Calculated properties

Compound  Theory  W_sep [J/m^2]  Shortest nearest-neighbor distance across the interface [angstrom]  Interface dipole Δ [eV]
wurtz-stannite Cu2CdSiS4(110)/rhombohedral RbTbS2(10-11) junction  r²SCAN+rVV10  0.553  2.26  1.42